Simulation summary

compound	symmetry	functional	result
TlP2IO8	C2/m	r2SCAN	I 5p electron count per atom (filled states) 2.1; occupied I 5p band center relative to the valence band maximum -7.89 eV; O 2p electron count per atom (filled states) 4.9; occupied O 2p band center relative to the valence band maximum -3.37 eV
Ag8AuZn2	C2/m	r2SCAN	Ag 4d electron count per atom (filled states) 9.9; Ag 4d-band center vs. EF (occupied states) -4.92 eV; Au 5d electron count per atom (filled states) 9.8; Au 5d-band center vs. EF (occupied states) -4.66 eV; Zn 3d electron count per atom (filled states) 10; Zn 3d-band center vs. EF (occupied states) -7.69 eV
C14H10ClNO6	P-1	r²SCAN+rVV10	N 2p electron count per atom (filled states) 3.8; occupied N 2p band center relative to the valence band maximum -6.85 eV; Cl 3p electron count per atom (filled states) 5.1; occupied Cl 3p band center relative to the valence band maximum -3.21 eV
SrCaCdAsP	Cmc2_1	r²SCAN+rVV10	Cd 4d electron count per atom (filled states) 10; occupied Cd 4d band center relative to the valence band maximum -8.74 eV; As 4s electron count per atom (filled states) 1.8; occupied As 4s band center relative to the valence band maximum -10.17 eV; As 4p electron count per atom (filled states) 4.8; occupied As 4p band center relative to the valence band maximum -1.81 eV
Rb4NaCe3O8	R-3m	r²SCAN+U	O 2p electron count per atom (filled states) 4.9; O 2p-band center vs. EF (occupied states) -3.38 eV
Y11Al2Ge8	I4/mmm	r2SCAN	Ge 4p electron count per atom (filled states) 3.1; Ge 4p-band center vs. EF (occupied states) -2.21 eV
Hf3Zr3In2	Pmmm	r2SCAN	Hf 5d electron count per atom (filled states) 3.0; Hf 5d-band center vs. EF (occupied states) -1.51 eV; Zr 4d electron count per atom (filled states) 3.1; Zr 4d-band center vs. EF (occupied states) -1.48 eV; In 5s electron count per atom (filled states) 1.1; In 5s-band center vs. EF (occupied states) -6.41 eV
C12H10N2O5	P-1	r²SCAN+rVV10	N 2p electron count per atom (filled states) 2.7; occupied N 2p band center relative to the valence band maximum -7.26 eV
K2TlUBr6	C2/m	r²SCAN+U	K 3p electron count per atom (filled states) 6.0; occupied K 3p band center relative to the valence band maximum -14.55 eV; Tl 6s electron count per atom (filled states) 2.0; occupied Tl 6s band center relative to the valence band maximum -5.15 eV; Tl 6p electron count per atom (filled states) 0.8; U 6d electron count per atom (filled states) 1.7
Pu3I7Cl	P3m1	r²SCAN+rVV10	Pu 6d electron count per atom (filled states) 1.7; Pu 5f electron count per atom (filled states) 5.6; Pu 5f-band center vs. EF (occupied states) -1.04 eV; I 5p electron count per atom (filled states) 5.2; I 5p-band center vs. EF (occupied states) -3.28 eV; Cl 3p electron count per atom (filled states) 5.3
Fe2F5·2H2O	C2/c	r²SCAN+U	Fe 3d electron count per atom (filled states) 5.8; occupied Fe 3d band center relative to the valence band maximum -5.51 eV; O 2p electron count per atom (filled states) 5.1; occupied O 2p band center relative to the valence band maximum -5.70 eV; H 1s electron count per atom (filled states) 0.3; occupied H 1s band center relative to the valence band maximum -8.74 eV
Cs2CdZrS4	Fddd	r²SCAN+rVV10	Cs 5p electron count per atom (filled states) 6.0; occupied Cs 5p band center relative to the valence band maximum -7.30 eV; Cd 4d electron count per atom (filled states) 10; occupied Cd 4d band center relative to the valence band maximum -7.39 eV; Zr 4d electron count per atom (filled states) 2.9; S 3p electron count per atom (filled states) 4.9
Cs2Mg2InCl7	I4/mmm	r²SCAN+rVV10	Cs 5p electron count per atom (filled states) 6.0; occupied Cs 5p band center relative to the valence band maximum -6.75 eV; In 5s electron count per atom (filled states) 2.0; occupied In 5s band center relative to the valence band maximum -1.43 eV; In 5p electron count per atom (filled states) 0.7; Cl 3p electron count per atom (filled states) 5.7
CuCoS4	P2/m	r2SCAN	Cu 3d electron count per atom (filled states) 9.6; Cu 3d-band center vs. EF (occupied states) -2.78 eV; Co 3d electron count per atom (filled states) 7.7; Co 3d-band center vs. EF (occupied states) -2.06 eV; S 3p electron count per atom (filled states) 4.4; S 3p-band center vs. EF (occupied states) -4.81 eV
Y2Ti2O5S2	I4/mmm	r2SCAN	Y 4d electron count per atom (filled states) 1.5; occupied Y 4d band center relative to the valence band maximum -3.57 eV; Ti 3d electron count per atom (filled states) 2.0; occupied Ti 3d band center relative to the valence band maximum -4.89 eV; O 2p electron count per atom (filled states) 4.9; occupied O 2p band center relative to the valence band maximum -4.06 eV
LaAu4Zn6	P-6m2	r2SCAN	La 5d electron count per atom (filled states) 2.5; La 5d-band center vs. EF (occupied states) -2.45 eV; La 4f electron count per atom (filled states) 0.2; La 4f-band center vs. EF (occupied states) -2.03 eV; Au 5d electron count per atom (filled states) 9.7; Au 5d-band center vs. EF (occupied states) -5.07 eV
Mg2Rh5GaSi2	P4/mbm	r2SCAN	Rh 4d electron count per atom (filled states) 8.6; Rh 4d-band center vs. EF (occupied states) -2.98 eV; Ga 4s electron count per atom (filled states) 1.2; Ga 4s-band center vs. EF (occupied states) -7.41 eV; Ga 4p electron count per atom (filled states) 2.2; Ga 4p-band center vs. EF (occupied states) -3.72 eV
La8Sn5Te	I-4	r2SCAN	La 5d electron count per atom (filled states) 2.1; La 5d-band center vs. EF (occupied states) -1.91 eV; La 4f electron count per atom (filled states) 0.1; La 4f-band center vs. EF (occupied states) -1.32 eV; Sn 5s electron count per atom (filled states) 1.4; Sn 5s-band center vs. EF (occupied states) -6.97 eV
TiVCoAl	F-43m	r2SCAN	Ti 3d electron count per atom (filled states) 2.9; occupied Ti 3d band center relative to the valence band maximum -2.00 eV; V 3d electron count per atom (filled states) 4.0; occupied V 3d band center relative to the valence band maximum -1.73 eV; Co 3d electron count per atom (filled states) 7.9; occupied Co 3d band center relative to the valence band maximum -1.86 eV
K2MnSi4O10	P-1	r²SCAN+U	O 2p electron count per atom (filled states) 5.2; occupied O 2p band center relative to the valence band maximum -4.49 eV
CaLa6Se8	Fm-3m	r²SCAN+rVV10	La 5d electron count per atom (filled states) 2.0; La 4f electron count per atom (filled states) 0.2; La 4f-band center vs. EF (occupied states) -2.74 eV; Se 4p electron count per atom (filled states) 4.6; Se 4p-band center vs. EF (occupied states) -3.94 eV
SnBiAs2	R3m	r²SCAN+rVV10	Sn 5s electron count per atom (filled states) 1.6; Sn 5s-band center vs. EF (occupied states) -6.65 eV; Sn 5p electron count per atom (filled states) 2.2; Bi 6s electron count per atom (filled states) 1.9; Bi 6s-band center vs. EF (occupied states) -10.74 eV; Bi 6p electron count per atom (filled states) 2.7
orthorhombic ErCrO3	-	r²SCAN+U	Er 5d electron count per atom (filled states) 1.2; occupied Er 5d band center relative to the valence band maximum -3.87 eV; Cr 3d electron count per atom (filled states) 4.1; occupied Cr 3d band center relative to the valence band maximum -2.29 eV; O 2p electron count per atom (filled states) 5.0; occupied O 2p band center relative to the valence band maximum -3.32 eV
Ni2RhBi4	C2/m	r2SCAN	Ni 3d electron count per atom (filled states) 8.9; Ni 3d-band center vs. EF (occupied states) -1.87 eV; Rh 4d electron count per atom (filled states) 8.5; Rh 4d-band center vs. EF (occupied states) -2.53 eV; Bi 6s electron count per atom (filled states) 1.8; Bi 6s-band center vs. EF (occupied states) -11.17 eV